USrP2S8 [P4_2/mbc, No. 135]
functional: r2SCAN+rVV10
E_hull: 0.0 meV atom⁻¹
atomization energy per atom: 4.42 eV per atom
theoretical density: 3.68 g/cm³
heat of formation with spin-orbit effects included: -1.111 eV per atom

Al3ZnPd12 [P4/mmm, No. 123]
functional: r2SCAN
volume: 14.5 Å^3/atom

Ba6NiIn2 [P21/c]
functional: r2SCAN
local magnetic moment on Ni: 0.13 μ_B
local magnetic moment on In: 0.32 μ_B

KW3Cl9 [P-31m]
functional: r2SCAN+U
remark: without LO-TO splitting
highest Γ-point phonon frequency: 336 cm-1

β-dizinc pyrophosphate [C2/m, No. 12]
functional: r2SCAN shifted to the HSE06 gap
E_onset (direct absorption, α = 1/μm): 6.88 eV
calculated absorption edge offset above Eg: 0.95 eV
E_onset (direct absorption, α = 10/μm): 8.04 eV
α at 589 nm (direct transitions only): 0.00 per μm
theoretical maximum power conversion efficiency of a 0.5 μm thick solar cell from direct absorption: 0.0 %

gadolinium ditelluride (GdTe2) [P4/nmm, No. 129], (100) facet, top layer GdTe2, then GdTe2
functional: r2SCAN+rVV10
electron work function: 5.33 eV

(C2H10N2)(C4H2O4) [P-1, No. 2]
functional: r2SCAN+rVV10
energy separation ΔE to the next valence band: 0.02 eV

Rh3Ru [I4/mmm, No. 139]
functional: r2SCAN
bulk resistivity at room temperature: 7.9 μΩ-cm

Pt9Mn2Cr [P4/mmm, No. 123]
functional: r2SCAN
E_f: -0.45 eV per atom

CrCl3·6H2O [R-3c]
functional: r2SCAN+U+rVV10
Cl 3p orbital occupancy per atom: 5.6
Cl 3p-band center vs. VBM (occupied states): -0.80 eV

Pt3Ba2O8 [C2/m, No. 12]
functional: r2SCAN + SOC
remark: The undoped crystal's own electrons and holes change the coefficient by 10 μV/K or more up to 10¹⁸ per cm³ at 900 K, and the second set's often at heavier doping and lower temperature too. Those values hang on the gap, and on giving electrons and holes the same relaxation time. r2SCAN usually makes a gap too narrow. HSE06 gives these bands a gap of 2.56 eV
intrinsic conductivity normalised by the scattering time τ along the axis of highest σ at 600 K: 0.00011 ×10¹⁸ per Ω m s
intrinsic conductivity normalised by the scattering time τ along the axis of highest σ at 900 K: 0.0082 ×10¹⁸ per Ω m s
relaxation-time-normalized conductivity at 600 K (undoped, second-highest principal value): 7.7e-05 ×10¹⁸ per Ω m s
relaxation-time-normalized conductivity at 900 K (undoped, second-highest principal value): 0.0054 ×10¹⁸ per Ω m s
intrinsic conductivity per relaxation time σ/τ at 600 K along the least conductive axis: 5.9e-05 ×10¹⁸ per Ω m s
intrinsic conductivity per relaxation time σ/τ at 900 K along the least conductive axis: 0.0045 ×10¹⁸ per Ω m s

Cs2ScPuBr6 [Fm-3m]
functional: r2SCAN+rVV10
net magnetization: 0.23 T
spin polarization at the Fermi level: 100 %

Co2Ca3O7 [Cc, No. 9]
functional: r2SCAN+U
Pugh's ratio B/G: 2.13
longitudinal acoustic velocity: 7.11 km/s
transverse acoustic velocity: 3.82 km/s
mean sound velocity vm: 4.27 km/s
Debye characteristic temperature: 569 K
theoretical minimum κL: 1.6 W m-1 K-1

PdCrO4 [Cmmm]
functional: r2SCAN+U and HSE06
optical dielectric constant: 9.93
lattice contribution to the static dielectric constant: 9.89
real part of the refractive index: 3.15
optical birefringence: 0.265
normal-incidence reflectivity from ε∞: 0.269
electronic polarizability: 10.7 Å³ per formula unit

cadmium(II) selenide (CdSe) [Fm-3m, No. 225]
functional: r2SCAN
L* value: 65
CIELAB a*: -2
b* value: -2
CIELAB chroma: 3

PdNiSrAs2 [P4/nmm, No. 129]
functional: HSE06
calculated band-gap energy: 0.00 eV

CdAgRbTe2 [I-4m2, No. 119]
functional: r2SCAN+rVV10
electron band mass: 0.18 m₀

Mg3ZnO4 [Cm], Zn vacancy
functional: r2SCAN with HSE06 band edges
ZPL (e⁻ capture at q = -1): 1.58 eV
lattice relaxation energy for electron capture by the -1 charge state: 0.85 eV
mean phonon energy of the q → q − 1 electron-capture transition with q = -1: 61 meV
lower bound on the Huang–Rhys factor S for electron capture in charge state -1: 14.0
classical energy barrier to non-radiative electron capture by the defect in charge state -1: 0.15 eV
emission peak energy for radiative electron capture in charge state -1: 0.72 eV

C5H14AsF3O2P2 [P-1, No. 2]
functional: r2SCAN+rVV10
main component Vzz of the EFG tensor at As: -25.2 ×10²¹ V/m²
As-site field-gradient asymmetry parameter: 0.03
size of the As NMR quadrupolar coupling CQ: 189 MHz
highest nuclear quadrupole resonance frequency of arsenic: 94.7 MHz

Co2YSr3O8 [Pm, No. 6]
functional: r2SCAN+U
net magnetization: 0.20 T
spin polarization at the Fermi level: 100 %

Ca6P3F [Cmc2_1, No. 36]
functional: r2SCAN+rVV10
main component Vzz of the EFG tensor at F: -0.50 ×10²¹ V/m²
F-site field-gradient asymmetry parameter: 0.35

GaPt2Sc [Cmcm, No. 63]
functional: r2SCAN
ε2 at 3 eV excluding the intraband (Drude) term: 11
ε2 at 5 eV excluding the intraband (Drude) term: 9.8

Li2GeF6 [P42/mnm]
functional: r2SCAN
remark: without LO-TO splitting
highest Γ-point phonon frequency: 676 cm-1

C9H4Br3N [P2_1/c, No. 14]
functional: HSE06
calculated band-gap energy: 3.61 eV